Task: estimate the DFT (r2SCAN) result for Ti$_2$Mn$_3$Si$_4$ [Cmce].
Answer: Drude plasma energy ħΩ_p 2.55 eV, root mean square (RMS) electron velocity on the Fermi surface 2.61 ×10⁵ m/s, figure of merit ρ$_{0λ}$ 21.1 ×10⁻¹⁶ Ω m², minimum unscreened plasma frequency 2.24 eV, highest plasma frequency ω$_p$ in any direction 2.80 eV and resistivity–mean free path product along the best axis 18.5 ×10⁻¹⁶ Ω m²

Q: What does DFT (r2SCAN) give for Ir$_4$Zn [I4/m]?
A: The Drude plasma energy ħΩ_p is 3.35 eV, the root mean square (RMS) electron velocity on the Fermi surface is 3.54 ×10⁵ m/s, the figure of merit ρ$_{0λ}$ is 16.9 ×10⁻¹⁶ Ω m², the minimum unscreened plasma frequency is 3.27 eV, the highest plasma frequency ω$_p$ in any direction is 3.51 eV and the resistivity–mean free path product along the best axis is 15.3 ×10⁻¹⁶ Ω m².

Task: estimate the r²SCAN+rVV10 result for La$_5$Au$_2$O$_2$ [Fmmm].
Answer: Drude plasma energy ħΩ_p 1.78 eV, root mean square (RMS) electron velocity on the Fermi surface 2.49 ×10⁵ m/s, figure of merit ρ$_{0λ}$ 41.8 ×10⁻¹⁶ Ω m², minimum unscreened plasma frequency 1.30 eV, highest plasma frequency ω$_p$ in any direction 2.14 eV and resistivity–mean free path product along the best axis 30.0 ×10⁻¹⁶ Ω m²

Q: What does DFT (r2SCAN) give for YTiIr [P4/nmm]?
A: The Drude plasma energy ħΩ_p is 3.20 eV, the root mean square (RMS) electron velocity on the Fermi surface is 2.49 ×10⁵ m/s, the figure of merit ρ$_{0λ}$ is 13.1 ×10⁻¹⁶ Ω m², the minimum unscreened plasma frequency is 2.90 eV, the highest plasma frequency ω$_p$ in any direction is 3.34 eV and the resistivity–mean free path product along the best axis is 12.6 ×10⁻¹⁶ Ω m².

Q: What does DFT (r2SCAN) give for Y$_2$Pt$_4$ZnGe$_3$ [P$\bar{4}$m2]?
A: The Drude plasma energy ħΩ_p is 4.46 eV, the root mean square (RMS) electron velocity on the Fermi surface is 5.57 ×10⁵ m/s, the figure of merit ρ$_{0λ}$ is 14.1 ×10⁻¹⁶ Ω m², the minimum unscreened plasma frequency is 3.22 eV, the highest plasma frequency ω$_p$ in any direction is 4.96 eV and the resistivity–mean free path product along the best axis is 11.2 ×10⁻¹⁶ Ω m².

Task: estimate the DFT (r2SCAN) result for Ti$_4$GeSi$_3$ [P2$_1$/m].
Answer: Drude plasma energy ħΩ_p 2.25 eV, root mean square (RMS) electron velocity on the Fermi surface 3.54 ×10⁵ m/s, figure of merit ρ$_{0λ}$ 35.8 ×10⁻¹⁶ Ω m², minimum unscreened plasma frequency 2.20 eV, highest plasma frequency ω$_p$ in any direction 2.28 eV and resistivity–mean free path product along the best axis 34.0 ×10⁻¹⁶ Ω m²

Task: estimate the DFT (r2SCAN) result for MgIn5Ga [P4/mmm].
Answer: Drude plasma energy ħΩ_p 7.80 eV, root mean square (RMS) electron velocity on the Fermi surface 11.5 ×10⁵ m/s, figure of merit ρ$_{0λ}$ 9.85 ×10⁻¹⁶ Ω m², minimum unscreened plasma frequency 7.65 eV, highest plasma frequency ω$_p$ in any direction 8.10 eV and resistivity–mean free path product along the best axis 9.21 ×10⁻¹⁶ Ω m²

Q: What does DFT (r2SCAN) give for Sr$_5$Au$_2$Ga [I4/mcm]?
A: The Drude plasma energy ħΩ_p is 2.21 eV, the root mean square (RMS) electron velocity on the Fermi surface is 3.24 ×10⁵ m/s, the figure of merit ρ$_{0λ}$ is 34.7 ×10⁻¹⁶ Ω m², the minimum unscreened plasma frequency is 2.05 eV, the highest plasma frequency ω$_p$ in any direction is 2.28 eV and the resistivity–mean free path product along the best axis is 32.2 ×10⁻¹⁶ Ω m².

Q: What does DFT (r2SCAN) give for Rh2InSn [I4/mmm]?
A: The Drude plasma energy ħΩ_p is 5.57 eV, the root mean square (RMS) electron velocity on the Fermi surface is 6.81 ×10⁵ m/s, the figure of merit ρ$_{0λ}$ is 12.1 ×10⁻¹⁶ Ω m², the minimum unscreened plasma frequency is 4.61 eV, the highest plasma frequency ω$_p$ in any direction is 7.11 eV and the resistivity–mean free path product along the best axis is 8.06 ×10⁻¹⁶ Ω m².

Q: What does DFT (r2SCAN) give for TiNiIr [P6$_3$/mmc]?
A: The Drude plasma energy ħΩ_p is 4.13 eV, the root mean square (RMS) electron velocity on the Fermi surface is 3.65 ×10⁵ m/s, the figure of merit ρ$_{0λ}$ is 11.7 ×10⁻¹⁶ Ω m², the minimum unscreened plasma frequency is 3.91 eV, the highest plasma frequency ω$_p$ in any direction is 4.54 eV and the resistivity–mean free path product along the best axis is 9.90 ×10⁻¹⁶ Ω m².

Task: estimate the DFT (r2SCAN) result for GaZrS [P4/nmm].
Answer: Drude plasma energy ħΩ_p 4.57 eV, root mean square (RMS) electron velocity on the Fermi surface 5.72 ×10⁵ m/s, figure of merit ρ$_{0λ}$ 17.7 ×10⁻¹⁶ Ω m², minimum unscreened plasma frequency 1.20 eV, highest plasma frequency ω$_p$ in any direction 5.53 eV and resistivity–mean free path product along the best axis 12.3 ×10⁻¹⁶ Ω m²

Q: What does DFT (r2SCAN) give for Hf$_2$AgZn$_6$ [P6/mmm]?
A: The Drude plasma energy ħΩ_p is 4.31 eV, the root mean square (RMS) electron velocity on the Fermi surface is 5.01 ×10⁵ m/s, the figure of merit ρ$_{0λ}$ is 14.1 ×10⁻¹⁶ Ω m², the minimum unscreened plasma frequency is 3.45 eV, the highest plasma frequency ω$_p$ in any direction is 5.65 eV and the resistivity–mean free path product along the best axis is 8.01 ×10⁻¹⁶ Ω m².

Task: estimate the DFT (r2SCAN) result for ZrP$_2$ [P4/nmm].
Answer: Drude plasma energy ħΩ_p 5.17 eV, root mean square (RMS) electron velocity on the Fermi surface 7.46 ×10⁵ m/s, figure of merit ρ$_{0λ}$ 15.2 ×10⁻¹⁶ Ω m², minimum unscreened plasma frequency 2.09 eV, highest plasma frequency ω$_p$ in any direction 6.16 eV and resistivity–mean free path product along the best axis 11.0 ×10⁻¹⁶ Ω m²

Task: estimate the r²SCAN+rVV10 result for BaCaPdAl [R3m].
Answer: Drude plasma energy ħΩ_p 3.49 eV, root mean square (RMS) electron velocity on the Fermi surface 4.53 ×10⁵ m/s, figure of merit ρ$_{0λ}$ 20.3 ×10⁻¹⁶ Ω m², minimum unscreened plasma frequency 2.24 eV, highest plasma frequency ω$_p$ in any direction 3.97 eV and resistivity–mean free path product along the best axis 16.2 ×10⁻¹⁶ Ω m²

Q: What does DFT (r2SCAN) give for Hf2Zr3N4 [P-3m1]?
A: The Drude plasma energy ħΩ_p is 3.88 eV, the root mean square (RMS) electron velocity on the Fermi surface is 4.02 ×10⁵ m/s, the figure of merit ρ$_{0λ}$ is 15.0 ×10⁻¹⁶ Ω m², the minimum unscreened plasma frequency is 3.56 eV, the highest plasma frequency ω$_p$ in any direction is 4.04 eV and the resistivity–mean free path product along the best axis is 14.4 ×10⁻¹⁶ Ω m².

Task: estimate the r²SCAN+rVV10 result for Ta$_3$NbSe$_2$ [P4mm].
Answer: Drude plasma energy ħΩ_p 2.81 eV, root mean square (RMS) electron velocity on the Fermi surface 3.08 ×10⁵ m/s, figure of merit ρ$_{0λ}$ 21.6 ×10⁻¹⁶ Ω m², minimum unscreened plasma frequency 2.10 eV, highest plasma frequency ω$_p$ in any direction 3.11 eV and resistivity–mean free path product along the best axis 18.1 ×10⁻¹⁶ Ω m²

Q: What does DFT (r2SCAN) give for MgGaGe [R$\bar{3}$m]?
A: The Drude plasma energy ħΩ_p is 4.83 eV, the root mean square (RMS) electron velocity on the Fermi surface is 8.79 ×10⁵ m/s, the figure of merit ρ$_{0λ}$ is 19.8 ×10⁻¹⁶ Ω m², the minimum unscreened plasma frequency is 2.98 eV, the highest plasma frequency ω$_p$ in any direction is 5.52 eV and the resistivity–mean free path product along the best axis is 16.0 ×10⁻¹⁶ Ω m².

Task: estimate the DFT (r2SCAN) result for V$_4$CN [P2$_1$/c].
Answer: Drude plasma energy ħΩ_p 3.90 eV, root mean square (RMS) electron velocity on the Fermi surface 3.39 ×10⁵ m/s, figure of merit ρ$_{0λ}$ 11.6 ×10⁻¹⁶ Ω m², minimum unscreened plasma frequency 3.70 eV, highest plasma frequency ω$_p$ in any direction 4.21 eV and resistivity–mean free path product along the best axis 10.1 ×10⁻¹⁶ Ω m²

Task: estimate the DFT (r2SCAN) result for TiVAl$_2$ [I4/mmm].
Answer: Drude plasma energy ħΩ_p 3.75 eV, root mean square (RMS) electron velocity on the Fermi surface 4.27 ×10⁵ m/s, figure of merit ρ$_{0λ}$ 16.0 ×10⁻¹⁶ Ω m², minimum unscreened plasma frequency 3.71 eV, highest plasma frequency ω$_p$ in any direction 3.84 eV and resistivity–mean free path product along the best axis 15.5 ×10⁻¹⁶ Ω m²

Task: estimate the DFT (r2SCAN) result for La$_3$In$_4$Ge [I4/mcm].
Answer: Drude plasma energy ħΩ_p 2.22 eV, root mean square (RMS) electron velocity on the Fermi surface 2.70 ×10⁵ m/s, figure of merit ρ$_{0λ}$ 30.8 ×10⁻¹⁶ Ω m², minimum unscreened plasma frequency 2.21 eV, highest plasma frequency ω$_p$ in any direction 2.24 eV and resistivity–mean free path product along the best axis 29.4 ×10⁻¹⁶ Ω m²

Q: What does DFT (r2SCAN) give for La6Mg23As [Fm-3m]?
A: The Drude plasma energy ħΩ_p is 2.01 eV, the root mean square (RMS) electron velocity on the Fermi surface is 2.27 ×10⁵ m/s and the figure of merit ρ$_{0λ}$ is 32.2 ×10⁻¹⁶ Ω m².

Q: What does DFT (r2SCAN) give for Gd$_3$Mg$_3$Hg$_2$Zn [P$\bar{6}$2m]?
A: The Drude plasma energy ħΩ_p is 2.46 eV, the root mean square (RMS) electron velocity on the Fermi surface is 3.17 ×10⁵ m/s, the figure of merit ρ$_{0λ}$ is 30.8 ×10⁻¹⁶ Ω m², the minimum unscreened plasma frequency is 1.84 eV, the highest plasma frequency ω$_p$ in any direction is 3.38 eV and the resistivity–mean free path product along the best axis is 18.5 ×10⁻¹⁶ Ω m².

Q: What does DFT (r2SCAN) give for FeRh6Pt5 [Immm]?
A: The Drude plasma energy ħΩ_p is 3.51 eV, the root mean square (RMS) electron velocity on the Fermi surface is 2.32 ×10⁵ m/s, the figure of merit ρ$_{0λ}$ is 10.4 ×10⁻¹⁶ Ω m², the minimum unscreened plasma frequency is 3.22 eV, the highest plasma frequency ω$_p$ in any direction is 3.77 eV and the resistivity–mean free path product along the best axis is 9.06 ×10⁻¹⁶ Ω m².

Q: What does r²SCAN+rVV10 give for KUS$_2$ [R$\bar{3}$m]?
A: The Drude plasma energy ħΩ_p is 0.99 eV, the root mean square (RMS) electron velocity on the Fermi surface is 3.21 ×10⁵ m/s, the figure of merit ρ$_{0λ}$ is 182 ×10⁻¹⁶ Ω m², the minimum unscreened plasma frequency is 0.37 eV, the highest plasma frequency ω$_p$ in any direction is 1.18 eV and the resistivity–mean free path product along the best axis is 128 ×10⁻¹⁶ Ω m².

Task: estimate the DFT (r2SCAN) result for Pd6AuIn2 [C2/m].
Answer: Drude plasma energy ħΩ_p 5.71 eV, root mean square (RMS) electron velocity on the Fermi surface 6.98 ×10⁵ m/s, figure of merit ρ$_{0λ}$ 11.3 ×10⁻¹⁶ Ω m², minimum unscreened plasma frequency 5.37 eV, highest plasma frequency ω$_p$ in any direction 5.93 eV and resistivity–mean free path product along the best axis 11.0 ×10⁻¹⁶ Ω m²

Q: What does DFT (r2SCAN) give for Cu$_2$GaS$_3$ [Imm2]?
A: The Drude plasma energy ħΩ_p is 2.93 eV, the root mean square (RMS) electron velocity on the Fermi surface is 3.40 ×10⁵ m/s, the figure of merit ρ$_{0λ}$ is 20.8 ×10⁻¹⁶ Ω m², the minimum unscreened plasma frequency is 2.52 eV, the highest plasma frequency ω$_p$ in any direction is 3.30 eV and the resistivity–mean free path product along the best axis is 17.0 ×10⁻¹⁶ Ω m².

Q: What does DFT (r2SCAN) give for Sr$_3$Au$_2$Ga$_4$ [C2/m]?
A: The Drude plasma energy ħΩ_p is 3.86 eV, the root mean square (RMS) electron velocity on the Fermi surface is 5.63 ×10⁵ m/s, the figure of merit ρ$_{0λ}$ is 20.4 ×10⁻¹⁶ Ω m², the minimum unscreened plasma frequency is 3.06 eV, the highest plasma frequency ω$_p$ in any direction is 4.64 eV and the resistivity–mean free path product along the best axis is 14.8 ×10⁻¹⁶ Ω m².

Task: estimate the DFT (r2SCAN) result for BaZnIn$_3$ [I4mm].
Answer: Drude plasma energy ħΩ_p 4.94 eV, root mean square (RMS) electron velocity on the Fermi surface 8.50 ×10⁵ m/s, figure of merit ρ$_{0λ}$ 17.9 ×10⁻¹⁶ Ω m², minimum unscreened plasma frequency 3.97 eV, highest plasma frequency ω$_p$ in any direction 5.35 eV and resistivity–mean free path product along the best axis 15.7 ×10⁻¹⁶ Ω m²

Q: What does DFT (r2SCAN) give for LaPtGeSi$_2$ [I4mm]?
A: The Drude plasma energy ħΩ_p is 4.40 eV, the root mean square (RMS) electron velocity on the Fermi surface is 7.61 ×10⁵ m/s, the figure of merit ρ$_{0λ}$ is 20.6 ×10⁻¹⁶ Ω m², the minimum unscreened plasma frequency is 2.65 eV, the highest plasma frequency ω$_p$ in any direction is 5.05 eV and the resistivity–mean free path product along the best axis is 16.2 ×10⁻¹⁶ Ω m².

Task: estimate the DFT (r2SCAN) result for V12FeAl3 [Pmmm].
Answer: Drude plasma energy ħΩ_p 2.44 eV, root mean square (RMS) electron velocity on the Fermi surface 1.72 ×10⁵ m/s, figure of merit ρ$_{0λ}$ 15.6 ×10⁻¹⁶ Ω m², minimum unscreened plasma frequency 2.27 eV, highest plasma frequency ω$_p$ in any direction 2.68 eV and resistivity–mean free path product along the best axis 12.9 ×10⁻¹⁶ Ω m²

Task: estimate the DFT (r2SCAN) result for HfAu$_6$Al [C2/m].
Answer: Drude plasma energy ħΩ_p 4.01 eV, root mean square (RMS) electron velocity on the Fermi surface 6.98 ×10⁵ m/s, figure of merit ρ$_{0λ}$ 23.0 ×10⁻¹⁶ Ω m², minimum unscreened plasma frequency 3.13 eV, highest plasma frequency ω$_p$ in any direction 4.67 eV and resistivity–mean free path product along the best axis 17.3 ×10⁻¹⁶ Ω m²

Q: What does DFT (r2SCAN) give for SrYMg$_2$Au$_4$ [R$\bar{3}$m]?
A: The Drude plasma energy ħΩ_p is 4.94 eV, the root mean square (RMS) electron velocity on the Fermi surface is 6.50 ×10⁵ m/s, the figure of merit ρ$_{0λ}$ is 14.3 ×10⁻¹⁶ Ω m², the minimum unscreened plasma frequency is 3.33 eV, the highest plasma frequency ω$_p$ in any direction is 5.57 eV and the resistivity–mean free path product along the best axis is 11.5 ×10⁻¹⁶ Ω m².